Computed values

| Compound | Space group | Case | Functional | Remark | Result |
|---|---|---|---|---|---|
| monoclinic Ge2Si3(110) | C2/c | 14.0 Å film, hydrogen-capped | HSE06 | - | calculated minimum direct energy gap 2.344 eV |
| rhombohedral Ge2SeS | R3m | - | r²SCAN+rVV10 and r²SCAN | - | elastic modulus c11 79.0 GPa; elastic modulus c12 22.6 GPa; elastic modulus c13 19.2 GPa; elastic modulus c33 14.6 GPa; elastic modulus c44 9.1 GPa; elastic modulus c14 -3.3 GPa |
| tetragonal Na4NpO5 | I4/m | V_O⁰ defect (6-fold site), 30-atom cell | r2SCAN | - | total magnetic moment per cell 5 Bohr magnetons; maximum spin magnetic moment on a single atom 1.960 Bohr magnetons |
| hexagonal LaPdAl | P-62m | - | r2SCAN | - | magnitude of e²qQ/h at the Al site 3.76 MHz; frequency of the uppermost Al NQR line 1.10 MHz |
| trigonal Y3TeSe2 | P-3m1 | - | r²SCAN+rVV10 | - | ε2 at 0.5 eV excluding the intraband (Drude) term 80; ε2 at 0.75 eV excluding the intraband (Drude) term 29; ε2 at 1 eV excluding the intraband (Drude) term 11; ε2 at 1.25 eV excluding the intraband (Drude) term 6.7; ε2 at 1.5 eV excluding the intraband (Drude) term 4.5; ε2 at 2 eV excluding the intraband (Drude) term 3.0 |
| tetragonal Rb2NaTiOF5 | I4mm | - | HSE06 | - | calculated energy gap 6.07 eV |
| monoclinic VPt3S3Se5 | Cm | two-dimensional crystal, 1 layer | GAM | doubtful: it includes the strain energy of another functional's geometry | formation energy -0.13 eV atom⁻¹ |
| trigonal KNaPdF6 | P312 | - | r2SCAN | - | EFG Vzz (K) -0.99 ×10²¹ V/m²; EFG asymmetry (K) 0.00; magnitude of e²qQ/h at the K site 1.45 MHz; frequency of the uppermost K NQR line 0.723 MHz; EFG Vzz (Na) 0.81 ×10²¹ V/m²; EFG asymmetry (Na) 0.00 |
| monoclinic ScWN3 | P21/m | - | HSE06 | - | calculated smallest direct gap 2.79 eV; calculated band gap in the presence of spin-orbit coupling 2.60 eV; calculated SOC-corrected minimum direct gap 2.80 eV |
| orthorhombic Ca3Pt4Zn4 | Immm | - | r2SCAN | - | ε2 at 3 eV excluding the intraband (Drude) term 12; ε2 at 5 eV excluding the intraband (Drude) term 4.6 |
| monoclinic Er(OH)2Cl | P21/m | holes | HSE06 | - | Seebeck coefficient S at T = 900 K and doping concentration 1e+18 cm⁻³ 758 μV K⁻¹; Seebeck coefficient S at T = 900 K and doping concentration 1e+19 cm⁻³ 560 μV K⁻¹; Seebeck coefficient S at T = 900 K and doping concentration 1e+20 cm⁻³ 363 μV K⁻¹; Seebeck coefficient S at T = 900 K and doping concentration 1e+21 cm⁻³ 183 μV K⁻¹ |
| tetragonal Ag2TiF6 | P42/mnm | holes | HSE06+SOC | The holes are so heavy that they may hop rather than move in bands, which the calculation assumes | peak thermoelectric power factor per relaxation time at 300 K 9.3 ×10¹⁰ W/(m K² s); peak thermoelectric power factor per relaxation time at 600 K 10 ×10¹⁰ W/(m K² s); peak thermoelectric power factor per relaxation time at 900 K 9.6 ×10¹⁰ W/(m K² s) |
| tetragonal SrZrO3 | I4/mcm | Zr on Sr's site | r²SCAN with HSE06 band edges | further charges may be stable; The perfect crystal gains by a distortion that a defect or a carrier set off in another calculation, so it is probably unstable at 0 K, and these numbers are for the undistorted form | zero-phonon line energy E_ZPL for capture of a hole by the defect with charge +1 4.50 eV; reorganization energy for hole capture by the q = +1 defect 1.04 eV; average phonon energy for hole capture in charge state +1 56 meV; lower bound on the HR factor for hole capture at charge +1 18.5; classical hole capture barrier (q = +1) 2.86 eV; PL band maximum ħω_max for radiative capture of a VBM hole in charge state +1 3.46 eV |
| orthorhombic BaGa2Ge2(100) | Cmcm | 8.8 Å film | PET-MAD-S 1.6 (machine-learned potential) | - | γ_surf 0.79 J/m2 |
| tetragonal Er2Mg3Ru | P4/mmm | - | r2SCAN | - | median phonon energy weighted by contribution to the resistivity at 77 K 13 meV |
| cubic Y4C3 | I-43d | at 4.5 GPa | PBEsol | - | calculated energy gap 0.16 eV |